DFT results

KLiPdF₅ [C2/c] by DFT-r2SCAN => spacing between the uppermost valence band and the next one of like spin 1.31 eV
La₂O [P4/mmm] by DFT-r2SCAN => elongation of the Wulff shape 1.11, equilibrium morphology flatness 1, area fraction of the dominant facet family in the Wulff shape 32 %, Wulff-averaged surface energy 0.778 J/m^2, formation energy of a 5 nm nanoparticle -1.863 eV/atom, equilibrium crystal shape (ECS) sphericity Ψ 0.94
V2FeB2 [P4/mbm], double counting: fixed, bands: r2scan, kelvin: 600 by r2SCAN+DMFT at 600 K with a fixed double counting => relative DMFT spectral weight of the magnetic ions at the poorer gap edge (taken as 0 for no gap or a gap set by a wide band) 0.00 %
CaPt₂GaGe [P4/nmm] by DFT-r2SCAN => volume-normalised absorption cross-section of a small spherical particle in water over 400–700 nm 27 μm²/μm³, volume-normalised absorption cross-section of a small spherical particle in water over 700–1350 nm 3.5 μm²/μm³